First-principles data

Y$_2$Au$_3$Ga$_5$ in Cmc2$_1$, No. 36 was studied in r2SCAN, where its electrons per atom (filled shells, Ga 4p) equals 2.3 and its band centre from the Fermi level (filled shells, Ga 4p) equals -3.44 eV.
ZrAuAl in P6$_3$mc, No. 186 was studied in r2SCAN, where its density equals 9.30 g/cm³, its energy above competing phases equals -33 meV/atom, its cohesive energy equals 4.94 eV/atom and its states at Fermi level equals 0.26 per eV per atom.
SrLaPd$_2$ in P2$_1$/m, No. 11 was studied in r2SCAN, where its unscreened plasma energy of free electrons equals 3.46 eV, its least unscreened plasma energy over polarisations equals 3.18 eV, its lowest plasmon equals 9.92 eV, its sunlight absorbed by an opaque piece equals 49 %, its daylight through a 10 nm film equals 34 % and its width of hyperbolic range equals 0.00 eV.
NiRh4CuIn2 in P4/mmm was studied in r2SCAN, where its volume equals 14.6 Å³/atom.
Within r2SCAN+U shifted to the HSE06 gap, Ba$_2$NbVO$_6$ in I4/mmm, No. 139 is found to have a refractive index at 589 nm (across c) of 2.36 and a refractive index at 589 nm (along c) of 2.35.
The (001) face of Ba$_3$Pd$_2$Zn$_4$ in C2/m, No. 12 (8.8 Å thick film) was studied in HSE06 (remark: doubtful), where its density of states within about 0.2 eV of the Fermi level equals 0.596 states/eV per atom.
cubic AlAs (110) on a ferroelectric orthorhombic HfO$_2$ (110) substrate was studied in r2SCAN+rVV10 with HSE06 band edges, where its valence offset (film less substrate) equals 3.28 eV and its conduction offset (film less substrate) equals -0.78 eV.
TaNi$_5$Zn$_2$ in I4/mmm, No. 139 was studied in r2SCAN, where its permittivity at 633 nm (ε1) equals 5.6 and its permittivity at 633 nm (ε2) equals 47.
Within r2SCAN+rVV10, C$_{26}$H$_{18}$I$_2$N$_2$Pd in P$\bar{1}$, No. 2 is found to have a field gradient Vzz (N) of -3.09 ×10²¹ V/m², a field gradient's asymmetry (N) of 0.90, a quadrupole coupling size (N) of 1.53 MHz, a highest NQR line (N) of 1.49 MHz, a field gradient Vzz (I) of 57.5 ×10²¹ V/m² and a field gradient's asymmetry (I) of 0.14.
Nb$_5$Si$_3$ in I4/mcm, No. 140 was studied in r2SCAN, where its theoretical band gap equals 0.00 eV. In the lab, it shows a band gap of 0 eV (metallic, no gap).
Within r2SCAN+rVV10, Lu$_2$MgSe$_4$ in Fd$\bar{3}$m, No. 227 (evaluated at temperature T = 300 K) is found to have a cubic forces at classical thermal displacements percent of harmonic of 20, a four phonon percent of heat carrying phonons scattering of 11 and a tunnelling percent of conductivity of 4.
Within LDA, MgSc$_3$O in Pm$\bar{3}$m, No. 221 ([110]–[001] shear strain: +1.5%) is found to have a density of states within about 0.2 eV of the Fermi level of 0.602 states/eV per atom, an energy relative to the unstrained cell of 0.943 meV/atom and a shear stress of 1.170 GPa.
Within r2SCAN, YAuGa$_5$ in P4/mmm, No. 123 is found to have an absorption of a small sphere in water (400 to 700 nm) of 12 μm²/μm³ and an absorption of a small sphere in water (700 to 1350 nm) of 3.6 μm²/μm³.
InUCl5 in C2/c was studied in r2SCAN+U, where its electrons per atom (filled shells, In 5s) equals 1.9, its band centre from the valence band top (filled shells, In 5s) equals -1.72 eV, its electrons per atom (filled shells, In 5p) equals 0.6, its electrons per atom (filled shells, U 6d) equals 2.1, its electrons per atom (filled shells, U 5f) equals 2.8 and its band centre from the valence band top (filled shells, U 5f) equals -0.79 eV.
Within r2SCAN, CeRhSi in Pnma, No. 62 is found to have a distance to the next valence band of its spin of 0.00 eV.
Within r2SCAN, LaScAl$_2$ in P4/mmm, No. 123 is found to have a field gradient Vzz (La) of -8.81 ×10²¹ V/m², a field gradient's asymmetry (La) of 0.00, a quadrupole coupling size (La) of 43.9 MHz, a highest NQR line (La) of 9.41 MHz, a field gradient Vzz (Sc) of 1.36 ×10²¹ V/m² and a field gradient's asymmetry (Sc) of 0.00.